With r2SCAN meta-GGA, we obtain for tetragonal YbYV2O8 in I-4m2 a net magnetic moment of 0.00 μB per formula unit. With PBE+U, we obtain for LuGdNi8B2 in P6/mmm (remark: another spin order may be lower) a net magnetic moment of 7.03 μB per formula unit. Calculations on tetragonal MnCuZnAl in P4mm with DFT (PBEsol) (remark: another spin order may be lower) yield a net magnetic moment of 2.42 μB per formula unit. Calculations on monoclinic BaCuCrTeS2 in P21/m with MS-PBEl (remark: another spin order may be lower) yield a net magnetic moment of 3.0 μB per formula unit. Calculations on Nd2PdO4 in I4/mmm with DFT-LDA (remark: other calculations of this phase find no net moment) yield a net magnetic moment of 5.68 μB per formula unit. With r²SCAN+rVV10, we obtain for LaNi4Pt in Cmmm a net magnetic moment of 1.76 μB per formula unit. With DFT (PBE), we obtain for tetragonal MnFeGe4 in I422 (remark: another spin order may be lower) a net magnetic moment of 2.71 μB per formula unit. Calculations on orthorhombic CuAlSn2O6 in Pmm2 with r2SCAN meta-GGA yield a net magnetic moment of 0.14 μB per formula unit. Calculations on tetragonal Ca2VTaO6 in P4/mmm with DFT (PBE) (remark: another spin order may be lower) yield a net magnetic moment of 1.93 μB per formula unit. Calculations on tetragonal EuCuOSe in P4/nmm with HSE06 hybrid DFT yield a net magnetic moment of 6.00 μB per formula unit. With r2SCAN meta-GGA, we obtain for tetragonal NiGe6 in I4/mmm a net magnetic moment of 0.00 μB per formula unit. Calculations on orthorhombic GaAsO4 (gallium arsenate) in C2221 with HSE06 hybrid DFT yield a net magnetic moment of 0.00 μB per formula unit. With r2SCAN meta-GGA, we obtain for monoclinic Zr3Se2S2 in C2/m a net magnetic moment of 0.00 μB per formula unit. Calculations on cubic Sc2Mg2Rh7P6 in Pn-3m with r2SCAN meta-GGA yield a net magnetic moment of 0.00 μB per formula unit. Calculations on cubic RbBrCl2 in Pa-3 with r2SCAN meta-GGA yield a net magnetic moment of 0.00 μB per formula unit. Calculations on orthorhombic ZrV3N4 in Cmmm with DFT (PBE) (remark: not the ground state; doubtful) yield a net magnetic moment of 1.32 μB per formula unit. With HSE06 hybrid DFT, we obtain for cubic SrO2 (strontium peroxide) in Pa-3 a net magnetic moment of 0.00 μB per formula unit. Calculations on Sr2FeNbO6 in P21/c with DFT (PBEsol) (remark: not the ground state) yield a net magnetic moment of 4.89 μB per formula unit. With r2SCAN meta-GGA, we obtain for orthorhombic Mn8CoNiPt6 in Fmm2 a net magnetic moment of 0.65 μB per formula unit. With r²SCAN+rVV10, we obtain for NaScSe2 in R-3m a net magnetic moment of 0.00 μB per formula unit. With r²SCAN+rVV10, we obtain for TlPa2O6 in P-3m1 a net magnetic moment of 0.00 μB per formula unit. Calculations on cubic TiFeCoSi in F-43m with r²SCAN+SOC (remark: other calculations of this phase find no net moment) yield a net magnetic moment of 1.0 μB per formula unit. Calculations on hexagonal Ti3Si in P63/mmc with r2SCAN meta-GGA yield a net magnetic moment of 0.00 μB per formula unit. With r2SCAN meta-GGA, we obtain for monoclinic NaAg5Si3O9 in P21/c a net magnetic moment of 0.00 μB per formula unit.